{"formula": "Mg15SnNb32O96", "sg": "C2", "xc": "HSE06", "calculated band gap [eV]": 2.10}